We ran r2SCAN+U fit to orders, Monte Carlo on chromium vanadate (CrVO4) (space group Pmn21, no. 31) and found that its TC (energy-mapping method) is 78 K.